| compound | space group | theory | result |
|---|---|---|---|
| FeSiB | Cmcm | r²SCAN | conventional cell volume (12 atoms) 119.8 Å³ |
| Au1 Bi1 In1 | P3m1 | PBEsol | conventional cell volume 232.0 Å³; number of atoms in the cell 9 |